## La2MnAgN (space group P4/mmm)
r2SCAN meta-GGA results
resistivity times mean free path along worst axis: 22.0 ×10⁻¹⁶ Ω m²

## CuScGeTe₃ (space group Cmcm, no. 63)
r2SCAN+rVV10 results
resistivity times mean free path along worst axis: 148 ×10⁻¹⁶ Ω m²

## La₄InGe₃ (space group Pmm2, no. 25)
r2SCAN meta-GGA results
resistivity times mean free path along worst axis: 68.7 ×10⁻¹⁶ Ω m²
spin polarisation of current: 1 %

## LiPbMnCl₆ (space group P3̄1c, no. 163)
r2SCAN+U results
resistivity times mean free path along worst axis: 147 ×10⁻¹⁶ Ω m²
spin polarisation of current: 100 %

## BaAl₂Si₂ (space group I4/mmm, no. 139)
r2SCAN meta-GGA results
resistivity times mean free path along worst axis: 83.4 ×10⁻¹⁶ Ω m²

## Mg2NiRhSb2 (space group Ibam)
r2SCAN meta-GGA results
resistivity times mean free path along worst axis: 22.6 ×10⁻¹⁶ Ω m²

## Zr₃TaPd₁₂ (space group P4/mmm, no. 123)
r2SCAN meta-GGA results
resistivity times mean free path along worst axis: 47.5 ×10⁻¹⁶ Ω m²
spin polarisation of current: 6 %

## Sr4TlSn3 (space group Pmm2)
r2SCAN meta-GGA results
resistivity times mean free path along worst axis: 356 ×10⁻¹⁶ Ω m²

## dinickel silicide (space group Cmcm, no. 63)
r2SCAN meta-GGA results
resistivity times mean free path along worst axis: 12.3 ×10⁻¹⁶ Ω m²

## Zr₃Co₂ (space group C2/m, no. 12)
r2SCAN meta-GGA results
resistivity times mean free path along worst axis: 31.5 ×10⁻¹⁶ Ω m²
spin polarisation of current: 12 %

## La₂C₂O (space group C2/c, no. 15)
r2SCAN meta-GGA results
resistivity times mean free path along worst axis: 307 ×10⁻¹⁶ Ω m²

## Sc₂SnC (space group P6₃/mmc, no. 194)
r2SCAN meta-GGA results
resistivity times mean free path along worst axis: 114 ×10⁻¹⁶ Ω m²

## Zr₂NiIr (space group P2₁/m, no. 11)
r2SCAN meta-GGA results
resistivity times mean free path along worst axis: 17.2 ×10⁻¹⁶ Ω m²

## InSn₂Te₄ (space group I4̄2d, no. 122)
r2SCAN+rVV10 results
resistivity times mean free path along worst axis: 48.1 ×10⁻¹⁶ Ω m²

## SrYMg₂ (space group P4/mmm, no. 123)
r2SCAN meta-GGA results
resistivity times mean free path along worst axis: 24.9 ×10⁻¹⁶ Ω m²
spin polarisation of current: -12 %

## Ba₃Mg₉Ag₂ (space group Immm, no. 71)
r2SCAN meta-GGA results
resistivity times mean free path along worst axis: 28.4 ×10⁻¹⁶ Ω m²

## SrCoRhP₂ (space group I4̄m2, no. 119)
r2SCAN meta-GGA results
resistivity times mean free path along worst axis: 31.2 ×10⁻¹⁶ Ω m²

## Mn₃Ni₄Zn (space group R3̄m, no. 166)
r2SCAN meta-GGA results
resistivity times mean free path along worst axis: 11.6 ×10⁻¹⁶ Ω m²
spin polarisation of current: 87 %

## CaAu9Bi2 (space group P63/mmc)
r2SCAN meta-GGA results
resistivity times mean free path along worst axis: 26.6 ×10⁻¹⁶ Ω m²

## ScZr₂Co₂ (space group P4/mbm, no. 127)
r2SCAN meta-GGA results
resistivity times mean free path along worst axis: 26.8 ×10⁻¹⁶ Ω m²

## Ti₂Nb (space group Pmmn, no. 59)
r2SCAN meta-GGA results
resistivity times mean free path along worst axis: 18.7 ×10⁻¹⁶ Ω m²

## Zr4Ag3 (space group I4/mmm)
r2SCAN meta-GGA results
resistivity times mean free path along worst axis: 31.6 ×10⁻¹⁶ Ω m²

## Ag4ZnGa7 (space group P-3m1)
r2SCAN meta-GGA results
resistivity times mean free path along worst axis: 16.9 ×10⁻¹⁶ Ω m²

## SrRhIrP₂ (space group I4̄m2, no. 119)
r2SCAN meta-GGA results
resistivity times mean free path along worst axis: 15.9 ×10⁻¹⁶ Ω m²

## Ni₅Pt₆Zn (space group Immm, no. 71)
r2SCAN meta-GGA results
resistivity times mean free path along worst axis: 10.5 ×10⁻¹⁶ Ω m²
spin polarisation of current: 51 %

## Ba₃Pd₂Bi₄ (space group C2/m, no. 12)
r2SCAN+rVV10 results
resistivity times mean free path along worst axis: 62.9 ×10⁻¹⁶ Ω m²

## Ni2IrSi (space group P4/mmm)
r2SCAN meta-GGA results
resistivity times mean free path along worst axis: 17.4 ×10⁻¹⁶ Ω m²
spin polarisation of current: 24 %

## SrCu₂SiP (space group I4mm, no. 107)
r2SCAN meta-GGA results
resistivity times mean free path along worst axis: 20.5 ×10⁻¹⁶ Ω m²

## La₅Cu₄GaAl₁₅ (space group I4mm, no. 107)
r2SCAN meta-GGA results
resistivity times mean free path along worst axis: 92.7 ×10⁻¹⁶ Ω m²

## Co₂Ga₃ (space group P3̄m1, no. 164)
r2SCAN meta-GGA results
resistivity times mean free path along worst axis: 15.4 ×10⁻¹⁶ Ω m²
spin polarisation of current: 43 %

## RbAgHgBr₅ (space group C2/c, no. 15)
r2SCAN+rVV10 results
resistivity times mean free path along worst axis: 483 ×10⁻¹⁶ Ω m²